When P_Si in a-Si–O (33.3 at.% Si and 66.7 at.% O) (mean over sites) is calculated with HSE06 (remark: this method failed its lab check; a learned potential made the glass; HSE06 spreads holes too much in silica), the ε(0/+) − E_v is 5.82 eV, the donor ionization energy (0/+) is 1.67 eV, the acceptor ionization energy (−/0) is 5.07 eV, the E_c − ε(−/0) is 2.43 eV, the ε(−/+) − E_v is 5.44 eV and the E_c − ε(−/+) is 2.05 eV.
We ran the study of doping limits (r2SCAN, against HSE06's band edges) on cubic Y2Sr3Ge3O12 (space group Ia-3d, no. 230) and found that its n-type dopability limit below the conduction-band minimum (CBM) is 0.08 eV and its p-type doping limit relative to the valence band maximum is 1.72 eV.
When 1L-YOBr/1L-MoS2 is calculated with r2SCAN+rVV10, the interlayer binding energy per unit area is 13.4 meV/Å^2, the interlayer separation is 3.47 Å and the interface dipole energy is -0.0925 eV.
We ran r2SCAN with HSE06 band edges on Zn_As in trigonal Zn2SrAs2 (space group P-3m1, no. 164) (in the growth that favours it most) and found that its defect formation energy at the valence band maximum (q = +3) is 2.07 eV, its defect formation energy at the valence band maximum (q = +2) is 1.86 eV, its defect formation energy at the valence band maximum (q = +1) is 1.89 eV, its defect formation energy at the valence band maximum (q = 0) is 2.28 eV, its defect formation energy at the valence band maximum (q = -1) is 2.88 eV and its defect formation energy at the valence band maximum (q = -2) is 3.85 eV.
When tetragonal Zn3IrTi4 (space group P4/mmm, no. 123) is calculated with r2SCAN, the number of electrons in occupied 3d states per Ti atom is 3.1, the normalized first moment of the occupied Ti 3d projected density of states about E_F is -1.97 eV, the number of electrons in occupied 5d states per Ir atom is 8.0, the normalized first moment of the occupied Ir 5d projected density of states about E_F is -3.76 eV, the number of electrons in occupied 3d states per Zn atom is 9.9 and the normalized first moment of the occupied Zn 3d projected density of states about E_F is -7.63 eV.
We ran r2SCAN + spin-orbit coupling on holes in orthorhombic InLa3O6 (space group Cmc2_1, no. 36) and found that its thermoelectric power (TEP) at 300 K with doping of 1e+18 per cubic centimetre is 692 μV/K, its thermoelectric power (TEP) at 300 K with doping of 1e+19 per cubic centimetre is 495 μV/K, its thermoelectric power (TEP) at 300 K with doping of 1e+20 per cubic centimetre is 301 μV/K and its thermoelectric power (TEP) at 300 K with doping of 1e+21 per cubic centimetre is 135 μV/K.
When the (110) surface of PbTe2 (space group Pa-3) (ending in half a plane of Pb2Te2 over Te) is calculated with r2SCAN+rVV10, the average surface energy is 0.45 J/m^2 and the directionally averaged mean tensile surface stress f is 0.3 N/m.
We ran r2SCAN+U and HSE06 on CaLaMo2O8 (space group I-4) and found that its largest longitudinal component of the piezoelectric stress tensor in any direction is 0.25 C/m2, its absolute value of the hydrostatic piezoelectric modulus d_h is 0.0 pC/N, its square of the maximum thickness-mode electromechanical coupling factor is 0.4 %, its maximum thickness-shear electromechanical coupling coefficient k² is 5.1 %, its largest thin-film piezoelectric coefficient e_31,f is 0.98 C/m2 and its maximum energy harvesting figure of merit is 7.2 GPa.